First-principles data

crystal, symmetry, system, method, remark, result
Ba3Ca2Si2N6, C2/c, "N on Si's site, in the growth that favours it most", r2SCAN with HSE06 band edges, -, formation energy for EF in the middle of the band gap 4.11 eV
C8H4O4Sn, #5, -, r2SCAN+rVV10, -, monolayer electron affinity 2.48 eV; layer thickness between outermost atomic planes 10.79 Å; repeat distance per layer in the bulk 11.13 Å; shortest interatomic distance between layers 2.40 Å
C6H9Cl3N2O5Sn, #2, -, r2SCAN+rVV10, -, occupation n_2p per N atom 3.6; mean energy of the filled nitrogen 2p states measured from the valence band edge -6.25 eV; occupation n_1s per H atom 0.5; mean energy of the filled hydrogen 1s states measured from the valence band edge -6.18 eV; occupation n_5s per Sn atom 0.9; mean energy of the filled tin 5s states measured from the valence band edge -8.54 eV
RaZnAm2S5, #140, -, r2SCAN, -, electronic density of states at the Fermi level N(EF) 0.62 per eV per atom
chalcopyrite MgSnSb2, -, -, r2SCAN+rVV10, -, density 4.68 g/cc; energy relative to competing phases 22 meV per atom; cohesive energy 2.91 eV/atom
Fm-3m Au(110) on Fm-3m PbF2(110), -, -, r2SCAN+rVV10, this method failed a lab check: work of separation, work of separation W_sep 0.647 J m-2
C16H13BN2, P21, -, r2SCAN+rVV10 shifted to the HSE06 gap, -, refractive index at 589 nm at 19° to the c axis 1.82; refractive index along the b axis at 589 nm 2.00; n(589 nm) at 45° from the a axis 2.26
La5CS4, I4/m, -, r2SCAN, "metallic, and in good metals electrons carry most of the heat", Pugh's ratio B/G 1.78; longitudinal sound velocity 5.13 km/s; sound velocity vT (shear mode) 2.91 km/s; average elastic wave velocity vm 3.24 km/s; Debye temperature 330 K; minimum lattice thermal conductivity 0.72 W/(m·K)
La2Pd2In, #127, "neutral antisite La on the Pd sublattice, supercell of 30 atoms", r2SCAN, -, average outward breathing displacement of the defect's nearest neighbours 0.155 Å; maximum host-atom displacement 0.205 Å
Ga3AlP4, I-42m, P vacancy, HSE06, further charges may be stable, (+3/+1) CTL above the VBM 0.23 eV; (+3/+1) CTL below the CBM 2.06 eV; (+1/-1) CTL above the VBM 1.35 eV; (+1/-1) CTL below the CBM 0.94 eV; (-1/-3) CTL above the VBM 2.28 eV; (-1/-3) CTL below the CBM 0.01 eV
Ti5Mn4Fe, P4/mmm, -, r2SCAN, -, elastic constant C11 173 GPa; elastic constant C12 18.4 GPa; elastic constant C13 20.7 GPa; elastic constant C33 143 GPa; elastic constant C44 58.2 GPa; elastic constant C66 56.3 GPa
CsRbTl2Br4, P2/m, -, r2SCAN+rVV10, -, ΔHf -1.45 eV/atom
Y2NiGa10, #139, -, r2SCAN, -, electric field gradient (EFG) Vzz at yttrium nuclei 2.88 ×10²¹ V/m²; EFG asymmetry (Y) 0.00
BaSr5Au6, Cmmm, -, r2SCAN, -, unscreened plasma energy of the conduction electrons 4.96 eV; minimum Drude plasma frequency over polarization directions 4.88 eV; energy of the lowest plasmon mode 2.53 eV; width of the transparency window above the plasmon 0.00 eV; localized surface plasmon resonance quality factor −ε1/ε2 at 633 nm 0.72; solar absorptance at zero transmittance 39 %
NdTa3O9, #11, -, r2SCAN, 4f levels left out, energy above the hull (EAH) 0.0 meV per atom; density 8.25 g/cc; energy of formation including the spin-orbit interaction -3.276 eV/atom
Li2LaCu4, #139, -, r2SCAN, -, shear modulus G 23 GPa; Young's modulus 62 GPa